DFT results

1. SrLaNi2Ge4 (space group Amm2): DFT (r2SCAN) resistivity–mean free path product along the worst axis 31.0 ×10⁻¹⁶ Ω m²
2. Y3Se2 (space group P-3m1): r2SCAN+rVV10 resistivity–mean free path product along the worst axis 30.1 ×10⁻¹⁶ Ω m², charge-current spin polarization P_j -22 %
3. Sr2AgIn6 (space group C2/m): DFT (r2SCAN) resistivity–mean free path product along the worst axis 22.4 ×10⁻¹⁶ Ω m²
4. Hf4ZnGa11 (space group P4mm): DFT (r2SCAN) resistivity–mean free path product along the worst axis 38.5 ×10⁻¹⁶ Ω m²
5. ZrTi2NiPd3As4 (space group Pm): DFT (r2SCAN) resistivity–mean free path product along the worst axis 225 ×10⁻¹⁶ Ω m²
6. Y3ZnAl (space group Cmcm): DFT (r2SCAN) resistivity–mean free path product along the worst axis 47.9 ×10⁻¹⁶ Ω m²
7. LaAu2ZnAl2 (space group P-3m1): DFT (r2SCAN) resistivity–mean free path product along the worst axis 20.2 ×10⁻¹⁶ Ω m²
8. YAg3Al2 (space group Cmcm): DFT (r2SCAN) resistivity–mean free path product along the worst axis 17.4 ×10⁻¹⁶ Ω m²